DFT results

BaSr2LaRuZnO8 (space group Amm2) by HSE06 → volume of the unit cell 399.3 Å³, number of atoms in the cell 28
orthorhombic HfSn3Zr4O2 (space group Fmmm) by r2SCAN → volume of the conventional unit cell (40 atoms) 783.6 Å³, volume per atom 19.59 Å³